ErPaO4 (space group P4/mmm)
functional: DFT-HSE06
bulk modulus K at the HSE06 level: 222 GPa
HSE06 shear modulus G: 97 GPa
elastic modulus E at the HSE06 level: 255 GPa

LaMg2TaN4 (space group Pmn2_1), temperature: 300 K
functional: DFT-r2SCAN
phononic part of the thermal conductivity: 8.8 W/(m·K)
isotopically pure κ_ph: 8.9 W/(m·K)
lattice thermal conductivity at a crystallite size of 100 nm: 4.5 W/(m·K)
phonon thermal diffusivity: 4.2 mm²/s
heat capacity at constant volume (C_v): 2.09 MJ/(m³ K)
heat-capacity-weighted anharmonic linewidth (% of frequency): 1.2

Y6CSe5(010) surface (space group C2/m), film 5.9 angstroms in thickness
functional: DFT-HSE06
theoretical E_g: 0.0 eV

La2IrAg (space group P2_1/m)
functional: DFT-HSE06
theoretical E_g: 0.0 eV

Rb2LiBrF6 (space group Pmmn)
functional: r²SCAN shifted to the HSE06 gap
a-axis refractive index at 589 nm: 1.66
RI at 589 nm (along b): 1.67
real part of the refractive index for E ∥ c at 589 nm: 1.42

ZrCuSiAs-type LaZnAsO (space group P4/nmm), antisite arsenic on the oxygen sublattice (As_O), in the growth limit that most favours this defect
functional: r²SCAN with HSE06 band edges
remark: further charges may be stable
defect formation energy at mid-gap: 4.16 eV

film of hexagonal TaB2 (10-11) on hexagonal CdSe (0001)A
functional: r²SCAN+rVV10
remark: this method failed a lab check: work of separation
interface separation energy: 1.05 J/m²

AgCu3S2 (space group Ibam)
functional: DFT-r2SCAN
remark: has imaginary modes; without LO-TO splitting
highest Γ-point phonon frequency: 431 cm⁻¹

Y2Mo4O15 (space group P21/c), Mo on Y's site
functional: DFT-HSE06
(0/1−) acceptor level above the valence band: 4.43 eV
(0/1−) acceptor level below the conduction band: 0.36 eV

TlMn(CO3)2 (space group P-1)
functional: r²SCAN+U
electron band mass: 14.00 m₀

La2CoF8 (space group C2/m)
functional: r²SCAN+U
magnetisation μ_0M: 0.21 T

K4B10O15(OH)4 (space group C2/c), silicon substitutional on boron (Si_B), Wyckoff position 8f (0.04, 0.34, 0.83), at the chemical potential limit most favorable to the defect
functional: r²SCAN with HSE06 band edges
remark: further charges may be stable
defect formation energy at mid-gap: 1.64 eV

Dy3GaO6 (space group Cmc2_1)
functional: DFT-r2SCAN
V_zz(Ga): -4.68 ×10²¹ V/m²
asymmetry parameter η of the Ga EFG tensor: 0.27
absolute value of eQV_zz/h at the gallium nucleus: 19.4 MHz
highest NQR transition frequency for Ga: 9.79 MHz

Tm2Mo3Si4 (space group P21/c)
functional: DFT-r2SCAN
average interband dielectric loss factor ε″ over the 800–2500 nm band: 34

Cs4HoY3Se8 (space group R-3m)
functional: r²SCAN+rVV10
electron eff. mass (ab plane): 0.45 m₀
electron effective mass along the c axis: 0.57 m₀

potassium difluorophosphate(001) surface (space group Pnma)
functional: DFT-r2SCAN
surface energy: 0.1 J/m²

CrHg8P15 (space group P3m1)
functional: DFT-r2SCAN
mass density: 6.48 g/cc
decomposition energy (negative if stable): 125 meV per atom
cohesive energy: 2.36 eV/atom

ScHf2InC (space group P4/mmm)
functional: DFT-r2SCAN
theoretical band gap including spin-orbit coupling: 0.00 eV

ordered ZnAl0.75Ga0.25AsO (space group P1)
functional: DFT-PBEsol
lowest q = 0 optical phonon frequency ν_opt (minus sign if imaginary): 69.85 cm⁻¹

γ-iron disilicide
functional: SCAN
formation energy per atom: -0.1 eV/atom
observed: FeSi2 (β-lebeauite, Cmce): formation enthalpy = -19.4 kcal/mol (298 K)

theta-dinickel silicide (space group P6_3/mmc)
functional: DFT-r2SCAN
reflectance at a wavelength of 450 nm: 40 %
reflectance at a wavelength of 550 nm: 47 %
reflectance at a wavelength of 633 nm: 52 %
reflectance at a wavelength of 650 nm: 53 %

BaFe2F8 (space group C2)
functional: r²SCAN+U and HSE06
remark: signs depend on the cell's orientation
piezoelectric charge coefficient d14: -10.8 pC/N
piezoelectric charge coefficient d16: -6.3 pC/N
piezoelectric charge coefficient d21: 0.0 pC/N
piezoelectric charge coefficient d22: 3.0 pC/N
piezoelectric charge coefficient d23: -1.5 pC/N
piezoelectric charge coefficient d25: 1.1 pC/N

hexagonal Mg (0001) on a cubic BP (110) substrate
functional: r²SCAN+rVV10 with HSE06 band edges
remark: this method failed a lab check: a barrier's change between two metals on one substrate
Φ_Bn: 1.33 eV
Φ_Bp: 0.620 eV

Ba2YFe3O8 (space group P4/mmm)
functional: r²SCAN+U
theoretical direct gap E_g^dir: 1.71 eV